cesium tetrabromopalladate (space group P4/mmm) | r2SCAN+rVV10 | Br EFG V$_{zz}$: 37.45 10²¹ V/m² | field-gradient asymmetry (V$_{xx}$ − V$_{yy}$)/V$_{zz}$ at the Br nucleus: 0.20 | pure quadrupole resonance frequency of Br-79: 140.65 MHz | ⁷⁹Br NQCC: 279.53 MHz